Calculated properties

| formula | space group | method | average distance from P to its 3 nearest neighbors [Å] |
|---|---|---|---|
| Ge2AsPSe2 | P-1 | r2SCAN+D3(BJ) | 2.363 |